When CsPbPuS3 (P21/m) is calculated with r2SCAN+rVV10, the volume of the unit cell is 368.3 Å³ and the number of formula units Z is 2.
We ran PBE on Mo (Im-3m) and found that its volume of the unit cell is 31.55 Å³ and its number of atoms in the cell is 2.
When cubic AgBiCl6Rb2 (Fm-3m) is calculated with CHGNet 0.3.0+D3(BJ) (machine-learned potential), the volume of the unit cell (40 atoms) is 1217 Å³.
We ran SevenNet-0 (machine-learned potential) on monoclinic Cu2LiS3SeTa (Cm) and found that its volume of the unit cell (16 atoms) is 383.2 Å³ and its volume per atom is 23.95 Å³.
When filled skutterudite CeFe4P12 (Im-3) is calculated with OFR2, the volume of the unit cell (Z = 2) is 466.5 Å³ and the volume per atom is 13.72 Å³.
We ran r2SCAN on hexagonal Al3RuSi2Y3 (P-62m) and found that its volume of the unit cell is 174.8 Å³ and its number of formula units Z is 1.
We ran r2SCAN on CaAl2Si2-type As2BaMg2 and found that its volume of the unit cell is 134.8 Å³ and its number of formula units Z is 1.
We ran r2SCAN on orthorhombic Br2CsISn (Amm2) and found that its volume of the unit cell is 422.7 Å³ and its number of atoms in the cell is 10.
When monoclinic Au2CdS3SnTe (Cm) is calculated with PBEsol, the volume of the unit cell is 403.0 Å³, the number of atoms in the cell is 16 and the volume per atom is 25.19 Å³.
We ran PBEsol on monoclinic Ge2LiP3 (Cc) (remark: doubtful: it relaxed to a cell whose proportions differ from the given one's by over 8%) and found that its volume of the unit cell is 480.5 Å³ and its number of atoms in the cell is 24.
When rhombohedral BaI6KRbSr (R3) is calculated with r2SCAN, the volume of the unit cell (hexagonal axes) is 1557 Å³ and the number of atoms in the cell is 30.
We ran PBEsol on trigonal Cu5Ni7 (P3m1) and found that its volume of the unit cell (12 atoms) is 129.1 Å³ and its volume per atom is 10.76 Å³.
When clinopyroxene FeMgO6Si2 (C2/c) is calculated with r2SCAN, the volume of the unit cell (Z = 4) is 409.6 Å³.
When cubic CN3Zr4 (Pm-3m) is calculated with PET-OMat-S (machine-learned potential), the volume of the unit cell is 98.85 Å³ and the number of atoms in the cell is 8.
We ran SevenNet-0 (machine-learned potential) on monoclinic O3Sc4Te3 (P2/m) (remark: doubtful: it relaxed to a cell whose proportions differ from the given one's by over 8%) and found that its volume of the unit cell (Z = 1) is 189.0 Å³.
We ran PET-MAD-S 1.6 (machine-learned potential) on LiMoOsIn (F-43m) and found that its volume of the unit cell is 245.2 Å³ and its number of formula units Z is 4.
We ran r2SCAN on hexagonal Mg3Sr (P63/mmc) and found that its volume of the unit cell (8 atoms) is 240.0 Å³.
We ran r2SCAN+U on trigonal CoF6LiSc (P312) and found that its volume of the unit cell is 100.9 Å³ and its number of atoms in the cell is 9.
We ran r2SCAN+D4 on C2H4N2S2 (P21/c) and found that its volume of the unit cell is 245.4 Å³, its number of atoms in the cell is 20 and its volume per atom is 12.27 Å³.
When rhombohedral CrF3O3Rb3 (R3) is calculated with PBEsol, the volume of the unit cell (hexagonal axes, 30 atoms) is 529.7 Å³.
When monoclinic Ge3SiTe5 (P21/c) is calculated with r2SCAN, the volume of the unit cell is 2333 Å³ and the number of atoms in the cell is 72.
We ran r2SCAN+rVV10 on orthorhombic AsMg2N3 (Cmc21) and found that its volume of the unit cell is 285.6 Å³ and its number of formula units Z is 4.
When rhombohedral Ba4BiO6 (R-3c) is calculated with MACE-MPA-0 (machine-learned potential), the volume of the unit cell (hexagonal axes) is 1309 Å³, the number of atoms in the cell is 66 and the volume per atom is 19.83 Å³.
When tetragonal Ge2Na2Se6Zn (I4/mcm) is calculated with rVV10, the volume of the unit cell is 1174 Å³ and the number of formula units Z is 4.
We ran PBEsol on NaCl-type HgS and found that its volume of the unit cell is 163.0 Å³ and its number of atoms in the cell is 8.
We ran r2SCAN on hexagonal FeGaH2Th (P63/mmc) and found that its volume of the unit cell is 132.3 Å³ and its number of atoms in the cell is 10.
We ran SevenNet-0 (machine-learned potential) on Sr3SeTe2 (Immm) and found that its volume of the unit cell (Z = 2) is 429.7 Å³.
When tetragonal Al2BaIn2 (I4/mmm) is calculated with r2SCAN, the volume of the unit cell (Z = 2) is 267.4 Å³ and the volume per atom is 26.74 Å³.
We ran r2SCAN on HfCoSi2 (Cmcm) and found that its volume of the unit cell is 227.3 Å³ and its number of formula units Z is 4.
When monoclinic Al4CuRu (C2/m) is calculated with PBEsol, the volume of the unit cell is 166.0 Å³, the number of atoms in the cell is 12 and the volume per atom is 13.83 Å³.
When orthorhombic AuCu5 (Cmmm) is calculated with EAM (force field), the volume of the unit cell (Z = 2) is 150.8 Å³ and the volume per atom is 12.57 Å³.
We ran r2SCAN+rVV10 on rhombohedral LaS2Tl (R-3m) and found that its volume of the unit cell (hexagonal axes, 12 atoms) is 346.1 Å³.